Calculated properties

We ran AMSET without the carriers' screening of phonons (r2SCAN's bands fitted to HSE06's, with spin-orbit coupling) on orthorhombic Cs2Te [Pnma, No. 62] and found that its μp at 900 K from AMSET is 0.0 cm²/Vs, its maximum p-type power factor at 900 K from AMSET is 0.2 μW/(cm K²), its AMSET thermopower at 900 K for 10¹⁹ cm⁻³ hole doping is 583 μV/K, its maximum p-type thermoelectric figure of merit at 900 K (assumed κL) is 0.02, its hole mobility μh at 900 K along the second-highest-mobility axis (AMSET) is 0.0 cm²/Vs and its polar optical phonon scattering rate of holes in the pure crystal at 900 K is 3078.6 per ps.
We ran r2SCAN+U on Tl2CoNp3O12 [P-1] and found that its E_hull is 108 meV/atom and its mass density is 7.16 g/cm³.
We ran r2SCAN on trigonal Hf4Bi2AsP [P-3m1, No. 164] and found that its L* (CIELAB colour) is 72, its CIELAB a* is 1, its CIELAB b* is -1 and its chroma C* is 2.
Experimentally, Ni on SiO2 has a work of adhesion of 1.02 J/m² (liquid metal, sessile drop). When Ni(111)/rutile-type SiO2(100) is calculated with r2SCAN+rVV10 (remark: this method failed a lab check: a work of adhesion's change between two substrates), the separation work is 0.650 J/m^2, the work of adhesion (lesser of the work of separation and twice the metal surface energy) is 0.648 J/m^2 and the wetting angle θ is 138 deg.
When hexagonal NbRuGe [P-6m2, No. 187] is calculated with PBEsol, the atomic volume is 15.1 Å3/atom.
We ran HSE06, as a correction to r2SCAN+rVV10 on the (001) surface plane of tetragonal K3Mg2F7 [I4/mmm, No. 139] and found that its surface IP (HSE06) is 7.98 eV and its HSE06 electron affinity of the most stable surface is -1.14 eV.
We ran r2SCAN on hexagonal HoMn6Sn6 [P6/mmm, No. 191] and found that its Ho-projected mean phonon frequency is 89 cm-1, its Mn-projected mean phonon frequency is 169 cm-1 and its Sn-projected mean phonon frequency is 113 cm-1.
We ran r2SCAN+rVV10 on tetragonal BeCdSn2As4 [I-42m, No. 121] and found that its average Bader charge of Be is 1.57 e, its average Bader charge of Cd is 0.52 e, its average Bader charge of Sn is 0.83 e and its average Bader charge of As is -0.94 e.
When orthorhombic Pd6PtGa2 [Fmmm, No. 69] is calculated with r2SCAN, the bulk modulus B is 177 GPa.
We ran r2SCAN on La2Pd5Cu2Ag [P4/mbm] and found that its average QTAIM atomic volume of La is 19.8 Å³, its average QTAIM atomic volume of Pd is 19.1 Å³, its average QTAIM atomic volume of Cu is 12.5 Å³ and its average QTAIM atomic volume of Ag is 18.9 Å³.
We ran PBEsol+DMFT on tetragonal Ir4Co [I4/m, No. 87] and found that its largest screened d-shell local moment in the paramagnetic phase is 0.503 μB, its largest instantaneous d-shell magnetic moment is 1.567 μB and its quasi-particle mass in units of the bare band mass is 1.292.
We ran r2SCAN on tetragonal CsRb2OsO4 [I-4m2, No. 119] and found that its average QTAIM atomic volume of Cs is 31.8 Å³, its average QTAIM atomic volume of Rb is 26.0 Å³, its average QTAIM atomic volume of Os is 20.5 Å³ and its average QTAIM atomic volume of O is 16.3 Å³.